First-principles data

Hf2Zn3Zr3 (Immm) | DFT (r2SCAN) | unit cell volume: 311.7 Å³ | number of formula units Z: 2
AlMg2Y (P4/mmm) | DFT (r2SCAN) | unit cell volume (4 atoms): 91.64 Å³
theta-tantalum nitride (P-6m2) | DFT (PBEsol) | unit cell volume (2 atoms): 21.26 Å³
RbAgPS3 (C2/m) | DFT (r2SCAN) | unit cell volume: 628.1 Å³ | number of formula units Z: 4 | volume per atom: 26.17 Å³
TaSiAs (P4/nmm) | DFT (r2SCAN) | unit cell volume: 96.65 Å³ | number of atoms in the cell: 6 | volume per atom: 16.11 Å³
Ta5Te4 (I4/m) | DFT (PBEsol) | unit cell volume (Z = 2): 378.5 Å³
CuFe3Pd4 (P4/mmm) | DFT (r2SCAN) | unit cell volume: 109.0 Å³ | number of formula units Z: 1
Al2As3Ga4P3 (P1) | DFT (PBEsol) | unit cell volume: 257.1 Å³ | number of atoms in the cell: 12
CuS3SrY (P2_1/m) | DFT (PBEsol) | unit cell volume: 261.9 Å³ | number of formula units Z: 2
Ge2PbPt3Ti3 (I-4m2) | DFT (r2SCAN) | unit cell volume (18 atoms): 334.4 Å³
IrRhSn4 (P4/mmm) | DFT (PBEsol) | unit cell volume: 127.1 Å³ | number of atoms in the cell: 6
ZnY2 (P4/mmm) | PET-MAD-S 1.6 (machine-learned potential) | unit cell volume (Z = 2): 157.8 Å³ | volume per atom: 26.30 Å³
TiCo2Al2 (I4/mmm) | SCAN+rVV10 (remark: doubtful: it relaxed to a cell whose proportions differ from the given one's by over 8%) | unit cell volume (Z = 2): 134.0 Å³
zirconia (P6_3/mmc) | DFT (r2SCAN) | unit cell volume: 62.94 Å³ | number of formula units Z: 2
Mo2NbSi4Ti (Pm) | DFT (r2SCAN) | unit cell volume: 116.3 Å³ | number of atoms in the cell: 8 | volume per atom: 14.54 Å³
Co2NiSi6 (I4/mmm) | PET-OMat-S (machine-learned potential) | unit cell volume (18 atoms): 231.8 Å³
Ca3OSi (P6_3/mmc) | r²SCAN+rVV10 | unit cell volume (Z = 2): 257.6 Å³ | volume per atom: 25.76 Å³
MgN2Zn2 (P-3m1) | r²SCAN+rVV10 | unit cell volume (Z = 1): 53.85 Å³
BaSiZn (P6_3/mmc) | DFT (PBE) | unit cell volume: 162.8 Å³ | number of atoms in the cell: 6
PbTiS3 (Pm-3m) | DFT (PBEsol) | unit cell volume: 104.0 Å³ | number of atoms in the cell: 5
IrNiO4 (I4_1md) | r²SCAN+U | unit cell volume: 242.4 Å³ | number of formula units Z: 4 | volume per atom: 10.10 Å³
Ca3Hf4O12Sr (R3c) | DFT (r2SCAN) | unit cell volume (hexagonal axes): 1583 Å³ | number of formula units Z: 6
YAgAl2 (Cmcm) | DFT (r2SCAN) | unit cell volume (Z = 4): 315.2 Å³
BiClH2Na6 (R3) | r²SCAN+rVV10 | unit cell volume (hexagonal axes, 30 atoms): 616.8 Å³